{"compound": "Li-Mg-Ir compound Li2MgIr", "space_group": "Fm-3m", "method": "PBE", "magnetic moment per formula unit [μB]": 0.00}
{"compound": "WFeCu2Sb2 (tungsten iron copper antimonide)", "space_group": "P4mm", "method": "TPSS", "net magnetic moment [μB per formula unit]": 0.00}